Calculated properties

Cu2SnV3P6O24 (P1); r2SCAN+U; spin splitting between the valence band edges 0.93 eV; width of the fully spin-polarized energy window above the CBM 1.40 eV
AlLuO3 (Ia-3); r2SCAN; B_0 179 GPa
Pd4LaBaRa2 (P2_1/m); r2SCAN; E_form -0.6 eV/atom
Na2KAsO4 (I-42m); HSE06 (remark: doubtful); directionally averaged hole effective mass (harmonic mean) 4.670 mₑ
La4C7 (P2_1/c); r2SCAN; E above hull 0.0 meV per atom; cohesive energy E_c 6.60 eV/atom; volumetric mass density 5.49 g/cm3
C12H12Br4CuN2 (P-1); r2SCAN+rVV10; magnitude of the Cu quadrupole coupling constant 21.2 MHz; highest nuclear quadrupole resonance frequency of copper 10.6 MHz
NiFeLa (Imma); r2SCAN; La 5d contribution to N(E_F) in states per eV per La atom 0.63; La 4f contribution to N(E_F) in states per eV per La atom 0.11; Ni 3d contribution to N(E_F) in states per eV per Ni atom 0.44; Fe 3d contribution to N(E_F) in states per eV per Fe atom 0.77
GaIn10Mg4 (I4/m); r2SCAN; N(E_F) 0.40 per eV per atom
Zn3Ag2 (Immm); r2SCAN; C_abs/V of a small sphere in water (400–700 nm) 10 μm²/μm³; C_abs/V of a small sphere in water (700–1350 nm) 1.6 μm²/μm³
SnZrMnO6 (P4_2nm); HSE06; magnitude of the largest Mn magnetic moment within atomic spheres 2.67 μ_B
VTaHfO6 (P4_2nm); r2SCAN+U; electron density-of-states effective mass 5.1 mₑ; effective conduction band density of states (300 K) 2.9e+20 cm⁻³; energy distance to the next-lowest conduction band with the same spin orientation 0.02 eV; effective mass of holes 14 mₑ; m*_DOS,h 9.4 mₑ; VB effective density of states at 300 K 7.3e+20 cm⁻³
TaLaO4 (Cmc2_1), neutral O vacancy, O-rich; r2SCAN; formation energy E_f 6.5 eV
V6TcRu (I4/mmm), (104) surface; r2SCAN; work function 3.9 eV
Sc6As2Se3S (C2/m); r2SCAN; ε″ (interband, 3 eV) 6.3; ε″ (interband, 5 eV) 8.9
ZrCaGeO5 (P-1); G₀W₀@r2SCAN, before the exciton; calculated G0W0 band gap without excitonic effects 6.44 eV
Ti2Tb2O7 (Fd-3m); r2SCAN; ε_∞ 5.44; optical index n 2.33; birefringence 0.000; sub-gap reflectivity R 0.160; electronic polarizability 18.4 Å³ per formula unit
K2SeS (P63mc), +4.5% biaxial strain in the (0001) plane, other dimensions held; HLE17; calculated lowest direct bandgap 2.021 eV
SrN2O6 (Pa-3), O self-interstitial; HSE06; (1+/0) thermodynamic transition level above the valence band edge 1.55 eV; (1+/0) thermodynamic transition level below the conduction band edge 4.33 eV; (0/1−) thermodynamic transition level above the valence band edge 3.75 eV; (0/1−) thermodynamic transition level below the conduction band edge 2.13 eV; (1−/2−) thermodynamic transition level above the valence band edge 4.37 eV; (1−/2−) thermodynamic transition level below the conduction band edge 1.51 eV
SnAu5 (P-1); r2SCAN; plasma frequency 7.11 eV; rms band velocity at the Fermi level 10.6 ×10⁵ m/s; ρ_0 × λ 10.7 ×10⁻¹⁶ Ω m²; lowest plasma frequency ω_p 6.39 eV; maximum plasma energy ħω_p 7.56 eV; ρ_0λ along the best axis 9.76 ×10⁻¹⁶ Ω m²
PtPd3 (I4/mmm); r2SCAN; (ρλ)_max (worst transport axis) 7.97 ×10⁻¹⁶ Ω m²; transport spin polarization P_t -10 %
Cu4AuHf (F-43m); SG4; density of states N(E) averaged over approximately E_F ± 0.2 eV 0.518 states/eV per atom
MnScInS3 (Pnma); HSE06; calculated E_g^dir 1.47 eV
GaYCa (Cmcm); r2SCAN; CIELAB lightness L* 75; a* (CIELAB colour) -4; yellowness (b*) 4; chroma (C*_ab) 5
Ca5Si2N6 (C2/m), (11-1) surface, ending in Ca (out of CaN) over N (out of CaN) and Si; r2SCAN; surface LUMO depth below the bulk conduction band minimum 1.17 eV; mean in-plane tensile surface stress 0.5 N/m